First-principles data

rhombohedral CaNi(CO3)2 (R-3) (at 600 K) was studied in r2SCAN+U, where its κL equals 3.4 W/mK, its lattice contribution to thermal conductivity in the isotopically pure limit equals 3.4 W/mK, its lattice thermal conductivity of a polycrystal with 100 nm grains equals 2.9 W/mK, its lattice contribution to the thermal diffusivity equals 1.1 mm²/s, its CV equals 3.25 MJ/(m³ K) and its heat-capacity-weighted relative anharmonic linewidth (% of phonon frequency) equals 3.8.